Computed values

K8Na7RuC16 (space group #6) was studied in r2SCAN0, where its unit cell volume equals 592.6 Å³, its number of formula units Z equals 1 and its volume per atom equals 18.52 Å³. Within WC, CuGa3P2Se2 (space group #115) is found to have a unit cell volume of 170.7 Å³, a number of formula units Z of 1 and a volume per atom of 21.33 Å³. La2Fe2SiGe3 (space group Pm) was studied in SevenNet-0 (machine-learned potential), where its volume of the conventional unit cell equals 153.8 Å³ and its number of formula units Z equals 1. Within r2SCAN+rVV10, MnBr2 (space group #186) is found to have a cell volume of 159.1 Å³ and a number of atoms in the cell of 6. Within r2SCAN+rVV10, KCuAu2S2 (space group #12) is found to have a cell volume (12 atoms) of 289.3 Å³ and a volume per atom of 24.11 Å³. Hg2TeBr6 (space group #1) was studied in r2SCAN+rVV10, where its cell volume (9 atoms) equals 290.5 Å³. Co2NiPt2Cu (space group #139) was studied in hybrid DFT (HSE06), where its unit cell volume (Z = 4) equals 322.9 Å³. LaMgAlS4 (space group Imma) was studied in DFT (r2SCAN), where its unit cell volume (28 atoms) equals 647.9 Å³. Ga3As2Sb (space group #156) was studied in r2SCAN-L, where its conventional cell volume (6 atoms) equals 149.3 Å³ and its volume per atom equals 24.88 Å³. Within r2SCAN+rVV10, ZnH2 (space group #122) is found to have a unit cell volume (12 atoms) of 136.3 Å³. Within DFT (r2SCAN), Ti4FeSi3 (space group I4/mcm) is found to have a unit cell volume of 459.2 Å³ and a number of formula units Z of 4. Within DFT-PBEsol, L12 HfRh3 is found to have a cell volume (4 atoms) of 59.08 Å³.